1. In2Te3 (diindium tritelluride) in No. 109, V_Te center, site 8b at 0 0.24 0.23: r2SCAN+rVV10 with HSE06 band edges emission bandwidth at room temperature for hole capture by a center of charge -1 0.40 eV